DFT results

r²SCAN run on CdAlNO (Pmc21, #26) finished: ε(0) = 9.7
r²SCAN and r²SCAN+rVV10 run on BiSb3Te6 (P21/m, #11) finished: ε(0) = 65.9
r²SCAN run on CaZnSi3O8 (P-1, #2) finished: ε(0) = 6.2
r²SCAN and PBEsol+U run on clerite (MnSb2S4) finished: ε(0) = 32.8
r²SCAN+U and HSE06 run on monoclinic CeTaO4 finished: ε(0) = 37.8
r²SCAN+D3(BJ)-ATM run on ScAuO2 (P63/mmc, #194) finished: ε(0) = 13.4
r²SCAN run on KHCl2 (I4/mcm, #140) finished: ε(0) = 8.4
r²SCAN run on Y4Zr3O12 (P-1, #2) finished: ε(0) = 18.9
r²SCAN+U and HSE06 run on Mg2VO3 (Immm) finished: ε(0) = 9.3
r²SCAN and r²SCAN+rVV10 run on RbBS2 (R-3c) finished: ε(0) = 5.7
r²SCAN and HSE06 run on KOsF6 (R-3) finished: ε(0) = 5.6
r²SCAN and r²SCAN+rVV10 run on RbDyZnTe3 (Cmcm, #63) finished: ε(0) = 11.9
r²SCAN run on Y2WO6 (P212121, #19) finished: ε(0) = 23.6
r²SCAN run on AgZnVS2O2 (C2, #5) finished: ε(0) = 11.5
r²SCAN+U and PBEsol+U run on V4O9 (C2/m, #12) finished: ε(0) = 9.4
GGA-PBEsol run on ordered Na0.5Li0.5NbO3 (R3, #146) finished: ε(0) = 19.5